Q: What does r²SCAN give for ScZr [Pmmn, orthorhombic]?
A: The quadrupole coupling size (Zr) is 24.4 MHz and the highest NQR line (Zr) is 6.96 MHz.

Task: estimate the r²SCAN result for Au₃Bi₄O₁₂ [Im3̄, cubic].
Answer: quadrupole coupling size (O) 8.92 MHz and highest NQR line (O) 2.64 MHz

Task: estimate the r²SCAN+U result for CaCu₃O₄ [Cmmm, orthorhombic].
Answer: quadrupole coupling size (O) 4.70 MHz and highest NQR line (O) 1.26 MHz

Task: estimate the r²SCAN+U result for MgMnO₈P₂Sr [P1̄, triclinic].
Answer: quadrupole coupling size (Mg) 10.4 MHz, highest NQR line (Mg) 3.11 MHz, field gradient Vzz (Mn) -4.22 ×10²¹ V/m², field gradient's asymmetry (Mn) 0.90, quadrupole coupling size (Mn) 33.7 MHz and highest NQR line (Mn) 9.06 MHz

Task: estimate the r²SCAN result for AsCaGeNi₂ [I4mm, tetragonal].
Answer: quadrupole coupling size (Ni) 3.83 MHz, highest NQR line (Ni) 2.21 MHz, field gradient Vzz (Ge) 10.6 ×10²¹ V/m², field gradient's asymmetry (Ge) 0.00, quadrupole coupling size (Ge) 50.1 MHz and highest NQR line (Ge) 8.35 MHz

Q: What does r²SCAN give for NbZn₆Zr₂ [P6/mmm, hexagonal]?
A: The quadrupole coupling size (Nb) is 115 MHz, the highest NQR line (Nb) is 19.1 MHz, the field gradient Vzz (Zn) is 4.90 ×10²¹ V/m², the field gradient's asymmetry (Zn) is 0.10, the quadrupole coupling size (Zn) is 14.4 MHz and the highest NQR line (Zn) is 4.33 MHz.

Task: estimate the r²SCAN+rVV10 result for Br₇Nb₃S [P3m1, trigonal].
Answer: quadrupole coupling size (S) 3.53 MHz and highest NQR line (S) 1.76 MHz

Q: What does r²SCAN give for CaNiZn [Imma]?
A: The quadrupole coupling size (Ni) is 11.0 MHz, the highest NQR line (Ni) is 6.03 MHz, the field gradient Vzz (Zn) is 4.77 ×10²¹ V/m², the field gradient's asymmetry (Zn) is 0.94, the quadrupole coupling size (Zn) is 14.1 MHz and the highest NQR line (Zn) is 3.76 MHz.

Q: What does r²SCAN give for MoTi₆V₂ [P1̄, triclinic]?
A: The quadrupole coupling size (Mo) is 5.26 MHz and the highest NQR line (Mo) is 1.47 MHz.

Q: What does r²SCAN give for Ru₃Sc₂Si₃Zr [Amm2, orthorhombic]?
A: The quadrupole coupling size (Zr) is 5.97 MHz and the highest NQR line (Zr) is 1.59 MHz.

Task: estimate the r²SCAN result for As₂BaOSc₂ [P4/mmm, tetragonal].
Answer: quadrupole coupling size (Sc) 21.4 MHz, highest NQR line (Sc) 4.31 MHz, field gradient Vzz (As) 2.37 ×10²¹ V/m², field gradient's asymmetry (As) 0.00, quadrupole coupling size (As) 17.8 MHz and highest NQR line (As) 8.90 MHz

Q: What does r²SCAN+U give for YAgNiF6 [P-31c]?
A: The quadrupole coupling size (Ni) is 0.823 MHz, the highest NQR line (Ni) is 0.412 MHz, the field gradient Vzz (F) is 5.11 ×10²¹ V/m² and the field gradient's asymmetry (F) is 0.84.